{"formula": "Pd2La5Sb", "sg": "I4/mcm, tetragonal", "xc": "DFT (r2SCAN)", "remark": "the magnetic order is undecided", "net magnetic moment [μB/formula unit]": 0.91}
{"formula": "Cr4C3N", "sg": "Pm-3m, cubic", "xc": "DFT (LDA)", "remark": "not the ground state", "total magnetic moment [μB per formula unit]": 4.19}